DFT results

Task: estimate the LDA result for rock-salt barium sulphide [Fm-3m, cubic].
Answer: elastic constant C33 116 GPa, elastic constant C44 18.3 GPa and elastic constant C66 18.3 GPa

Task: estimate the r²SCAN result for Ta3Ir [Pm-3n, cubic].
Answer: density of states within about 0.2 eV of the Fermi level 0.354 states/eV per atom

Task: estimate the GGA-PBEsol result for ZrTaV10 [C2/m, monoclinic].
Answer: density of states within about 0.4 eV of the Fermi level 1.598 states/eV per atom, shear modulus (Hill average) 24.31 GPa, Young's modulus (Hill average) 69.73 GPa, Poisson's ratio (Hill average) 0.434, longitudinal speed of sound in a polycrystal 5.225 km/s and transverse speed of sound in a polycrystal 1.779 km/s

When WSe2 (P63/mmc) is measured, the bulk modulus is 72 GPa.
Q: What does rev-vdW-DF2 give for 3R-tungsten diselenide [R3m, rhombohedral]?
A: The bulk modulus is 50 GPa.

Q: What does r²SCAN give for Y2Ni5Ga4 [Fmmm, orthorhombic]?
A: The states at the Fermi level per eV per atom of its element (Y 4d) is 0.70, the states at the Fermi level per eV per atom of its element (Ni 3d) is 0.56, the states at the Fermi level per eV per atom of its element (Ga 4s) is 0.034 and the states at the Fermi level per eV per atom of its element (Ga 4p) is 0.40.

Q: What does r²SCAN+rVV10 give for a (100)-oriented Mn3Sb4(N2H4)2(OH)2S8 surface [P-1, triclinic] (outermost layer SbH2S, subsurface H)?
A: The tensile surface stress averaged over directions is 0.1 N/m.

Q: What does r²SCAN give for a (100)-oriented Ba5Sr4 surface [I4/mmm, tetragonal] (outermost layer 2 Ba, subsurface Sr)?
A: The surface energy is 0.33 J/m².

Task: estimate the r²SCAN+U+rVV10 result for Na6VI8 [Fm-3m, cubic].
Answer: electron density of states mass 2.5 m_e, effective density of conduction states at 300 K 1e+20 per cm³, distance to the next conduction band of its spin 0.06 eV, hole mass 20 m_e, hole density of states mass 13 m_e and effective density of valence states at 300 K 1.2e+21 per cm³